1. In1 Rb1 Se1 [No. 63]: MACE-MPA-0 (machine-learned potential) cell volume V 425.5 Å³, number of formula units Z 4
2. O5 V1 W1 [No. 85]: PET-OMat-S (machine-learned potential) volume of the conventional unit cell (Z = 2) 211.0 Å³
3. Cd1 Ge1 O4 Pb2 [No. 107]: r²SCAN+rVV10 cell volume V 837.5 Å³, number of atoms in the cell 48, volume per atom 17.45 Å³
4. Ga2 La1 Mg5 [No. 71]: r²SCAN volume of the conventional unit cell 368.8 Å³, number of formula units Z 2, volume per atom 23.05 Å³
5. Ga1 In1 O6 Sc2 [No. 164]: PBEsol cell volume V (10 atoms) 121.0 Å³, volume per atom 12.10 Å³
6. Al3BNP3 [Cm]: PBEsol volume of the conventional unit cell 247.8 Å³, number of atoms in the cell 16
7. Ba1 Hf2 O6 Sn1 [No. 121]: SevenNet-0 (machine-learned potential) unit cell volume (Z = 2) 288.5 Å³
8. Au3 In3 Ni4 [No. 10]: BLYP conventional cell volume 180.4 Å³, number of formula units Z 1, volume per atom 18.04 Å³
9. α-cristobalite SiO2: PBEsol volume of the conventional unit cell 177.6 Å³, number of atoms in the cell 12
10. Ag1 Au1 Zn2 [No. 123]: PET-OMAD-S (machine-learned potential) unit-cell volume 60.84 Å³, number of formula units Z 1
11. Co1 Pt4 [No. 87]: MEAM (force field) unit-cell volume (10 atoms) 144.9 Å³, volume per atom 14.49 Å³
12. Al2 Rh3 Ti1 [No. 123]: r²SCAN unit cell volume 82.92 Å³, number of atoms in the cell 6
13. rhombohedral YOCl: HSEsol conventional cell volume (hexagonal axes) 357.3 Å³, number of formula units Z 6
14. H8 Mg5 O9 [No. 164]: r²SCAN+rVV10 unit cell volume 176.4 Å³, number of atoms in the cell 22, volume per atom 8.020 Å³
15. As2 Ba1 Mn2 [No. 139]: r²SCAN unit cell volume (Z = 2) 234.0 Å³
16. LaOs2As2 [I4/mmm]: r²SCAN cell volume V 193.7 Å³, number of formula units Z 2, volume per atom 19.37 Å³
17. Na1 Nb1 O3 [No. 161]: PBEsol conventional cell volume (hexagonal axes, 30 atoms) 357.6 Å³
18. Nb1 S5 Y2 [No. 1]: r²SCAN+rVV10 unit cell volume (72 atoms) 1430 Å³
19. Au1 C2 Cs1 [No. 12]: r²SCAN volume of the unit cell 238.1 Å³, number of formula units Z 2
20. Cu1 S2 Sb1 [No. 156]: r²SCAN unit cell volume (4 atoms) 82.48 Å³, volume per atom 20.62 Å³
21. Pb2 Si1 [No. 225]: PBEsol cell volume V (Z = 4) 340.1 Å³
22. Fe4CoSiB2 [I4/mcm]: r²SCAN unit cell volume (32 atoms) 310.4 Å³
23. Bi1 I2 Lu1 O2 [No. 99]: rVV10 cell volume V 145.9 Å³, number of atoms in the cell 6, volume per atom 24.32 Å³
24. fcc Ir: BLYP unit cell volume (4 atoms) 61.12 Å³